First-principles data

Task: estimate the GGA-PBEsol result for AuBrCa2O2 (R-3m).
Answer: lowest optical phonon at the zone centre (negative if imaginary) 70.68 cm⁻¹, mean electronic relative permittivity 4.409, mean lattice thermal conductivity at 300 K 4.050 W/(m K), lattice thermal conductivity across the c axis at 300 K 4.680 W/(m K), lattice thermal conductivity along the c axis at 300 K 2.790 W/(m K) and mean lattice thermal conductivity at 300 K with a single isotope of each element 4.080 W/(m K)

Q: What does r2SCAN+rVV10 give for Fr3IO (P63/mmc)?
A: The mean electron mass is 0.27 electron masses.

Task: estimate the HSE result for a 2D sheet of CaCl6Mn (C2) (1 layer thick).
Answer: net moment 0.38 μB per atom

Q: What does r2SCAN+rVV10 with HSE06 band edges give for H_i in CdPSb (C2)?
A: The transition level above valence band (+1/0) is 0.70 eV and the transition level below conduction band (+1/0) is 0.01 eV.

Q: What does DFT-LDA give for CaYNO (P4/mmm) (remark: doubtful: it includes the strain energy of another functional's geometry)?
A: The energy of formation is -2.64 eV per atom.

Task: estimate the HSE result for Be3Zn3S4Te2 (P3m1) (+0.75% biaxial strain in the (0001) plane).
Answer: theoretical smallest direct gap 2.354 eV, energy relative to the unstrained cell 1.046 meV/atom and mean in-plane stress, positive in tension 1.164 GPa

Task: estimate the vdW-DF-cx result for Ge4SeSnTe4 (R3m).
Answer: energy of formation -0.16 eV per atom

Q: What does r²SCAN give for Ga3Ge2RuSc3 (P-62m)?
A: The absorption of a small sphere in water (400 to 700 nm) is 8.4 μm²/μm³ and the absorption of a small sphere in water (700 to 1350 nm) is 3.6 μm²/μm³.

Q: What does r2SCAN+rVV10 give for ML PtTe2 in contact with VSe2?
A: The unrelaxed work of separation is 0.317 J/m², the spacing is 3.353 Å, the work function of the contact is 5.220 eV and the change of vacuum level on adding the sheet is -0.503 eV.

Task: estimate the r2SCAN+rVV10 result for Cl8K5Rb3 (R-3m).
Answer: energy above hull 6 meV/atom, cohesive energy 3.38 eV/atom and density 2.38 g/cm³

Task: estimate the r2SCAN+rVV10 result for BaBiPt2Sn (P21/m).
Answer: permittivity at 633 nm (ε1) -5.3 and permittivity at 633 nm (ε2) 13

Task: estimate the r2SCAN with HSE06 band edges result for N on O's site in BiScO4 (Cmmm) (site 4j at 0 0.2 0.5, in equilibrium with the phases into which the crystal would decompose).
Answer: formation energy with Fermi level at valence band top (charge +1) 5.69 eV, formation energy with Fermi level at valence band top (charge 0) 5.76 eV and formation energy with Fermi level at valence band top (charge -1) 7.82 eV

Task: estimate the HSE result for Mg_Lu in Lu2Mo3O12 (Pbcn).
Answer: transition level above valence band (+1/-1) 1.16 eV and transition level below conduction band (+1/-1) 4.33 eV

Q: What does r²SCAN give for AlCoZnZr (F-43m)?
A: The absorption of a small sphere in water (400 to 700 nm) is 11 μm²/μm³ and the absorption of a small sphere in water (700 to 1350 nm) is 3.3 μm²/μm³.

Task: estimate the strained cells' stresses (r2SCAN) result for AgCuZnSiSe4 (I-4).
Answer: longitudinal modulus, as AMSET was given it 96 GPa

Q: What does r²SCAN give for Cu2La2Sn(110) (P4/mbm)?
A: The surface energy is 0.97 J/m².